{"formula": "CoZnF6", "sg": "R-3", "xc": "r²SCAN+U", "CV at 50 K [J/(mol K)]": 25.6, "CV at 100 K [J/(mol K)]": 71.2, "CV at 200 K [J/(mol K)]": 132.0, "CV at 298 K [J/(mol K)]": 160.8, "CV at 600 K [J/(mol K)]": 188.0, "CV at 1000 K [J/(mol K)]": 195.2}
{"formula": "pyrochlore In2Mn2O7", "xc": "r²SCAN+U", "CV at 50 K [J/(mol K)]": 29, "CV at 100 K [J/(mol K)]": 77, "CV at 200 K [J/(mol K)]": 157, "CV at 298 K [J/(mol K)]": 205, "CV at 600 K [J/(mol K)]": 253, "CV at 1000 K [J/(mol K)]": 266}
{"formula": "IrRu7O16", "sg": "Immm", "xc": "r2SCAN", "CV at 50 K [J/(mol K)]": 31, "CV at 100 K [J/(mol K)]": 127, "CV at 200 K [J/(mol K)]": 312, "CV at 298 K [J/(mol K)]": 425, "CV at 600 K [J/(mol K)]": 545, "CV at 1000 K [J/(mol K)]": 578}
{"formula": "Sr5P8", "sg": "C2/m", "xc": "r²SCAN+rVV10", "CV at 50 K [J/(mol K)]": 81, "CV at 100 K [J/(mol K)]": 177, "CV at 200 K [J/(mol K)]": 264, "CV at 298 K [J/(mol K)]": 292, "CV at 600 K [J/(mol K)]": 316, "CV at 1000 K [J/(mol K)]": 321}